Computed values

We ran HSE on the F_O–V_Sn center in rutile SnO2 [P42/mnm] (remark: F_O–v_Sn can rearrange into a lower defect; v_Sn(-4) may not be converged; v_Sn can rearrange into a lower defect) and found that its Eb (EF at the CBM, energy cost of separating the pair) is 2.77 eV.

When NiGa2TeO6 [C2/c] (at 600 K) is calculated with r²SCAN+U, the phononic part of the thermal conductivity is 3.8 W/m-K, the isotopically pure κph is 3.9 W/m-K, the lattice thermal conductivity κL for 100 nm grains is 3.0 W/m-K, the lattice contribution to the thermal diffusivity is 1.2 mm²/s, the CV per unit volume is 3.23 MJ/(m³ K) and the heat-capacity-weighted anharmonic phonon linewidth as a percentage of frequency is 4.0.

We ran r²SCAN on KBa2RuNb2O9 [P-3m1] and found that its volumetric mass density is 6.28 g/cm3, its energy above the convex hull of competing phases is 2 meV atom⁻¹, its cohesive energy per atom is 6.04 eV atom⁻¹ and its density of states at the Fermi level is 0.18 per eV per atom.

When CuGa3As2Te2 [P-4m2] is calculated with r²SCAN+rVV10, the electron effective mass is 0.10 m_0.

When In3Se [R-3m] is calculated with r²SCAN+rVV10, the elastic stiffness constant C11 is 68.0 GPa, the elastic stiffness constant C12 is 25.5 GPa, the elastic stiffness constant C13 is 31.2 GPa, the elastic stiffness constant C33 is 72.1 GPa, the elastic stiffness constant C44 is 28.8 GPa and the elastic stiffness constant C14 is 14.9 GPa.

We ran r²SCAN on FeGa2Se2S2 [C2] and found that its bulk modulus B0 is 45 GPa.

When YCuSeS [P3m1] (at 300 K) is calculated with r²SCAN, the phononic part of the thermal conductivity for heat flow along the crystallographic a axis is 3.8 W/m-K, the b-direction phonon thermal conductivity kph is 3.8 W/m-K and the phonon thermal conductivity parallel to c is 2.8 W/m-K.

When Sb2Se2S [Pnma] is calculated with the study of doping limits (r²SCAN+rVV10, against HSE06's band edges), the n-type Fermi-level pinning position below the conduction band edge is 0.33 eV, the Fermi-level limit for hole doping, measured upward from the top of the valence band is 0.11 eV and the larger of the doping-limit offsets EC − E_lim(n) and E_lim(p) − EV is 0.33 eV.